formula  symmetry  case  functional  remark  result
VSe (vanadium monoselenide)  P63/mmc  -  r2SCAN shifted to the HSE06 gap  -  photon energy hν at the 1 per micron onset of direct absorption 3.01 eV; calculated E_onset − Eg 0.31 eV; photon energy hν at the 10 per micron onset of direct absorption 3.08 eV; absorption coefficient at 589 nm from direct transitions 0.00 per μm; theoretical maximum power conversion efficiency of a 0.5 μm thick solar cell from direct absorption 4.0 %
Pnma Sb2S3(100) on Pnma SnS(100)  -  -  r2SCAN+rVV10  -  work of separation per unit area 0.276 J/m²; shortest interfacial contact distance 3.36 Å; interfacial dipole shift 0.0621 eV
Cl4F2Rb2Zr  C2/m  -  r2SCAN+rVV10  -  formation energy -2.80 eV per atom
alpha-quartz silica  P3221  S(O)-Zr(Si) complex  PBE0  the host may rearrange around S_O–Zr_Si(+2)  ε(+/2+) − Ev 1.84 eV
Mg2N3P  Cmc21  Co(Mg) center, 1 in 12  HSE  -  unit-cell edge length a 9.682 Å; lattice parameter b 5.628 Å; lattice parameter c 4.721 Å; ⟨d⟩ from the doped site to its 4 NNs 2.070 Å; change in cell volume per atom -0.233 %
PuBr2F4  P-1  -  r2SCAN+rVV10  -  net spin moment 0.57 μB per atom
HfGeSi  Cmcm  -  r²SCAN  -  net spin moment 0.00 μB per atom
AlCr6Ge  Pm-3  -  MACE-MPA-0 (machine-learned potential)  -  polycrystalline longitudinal sound velocity 7.178 km s⁻¹; transverse wave speed cT in a polycrystalline solid 4.151 km s⁻¹; θD from elastic constants 597.3 K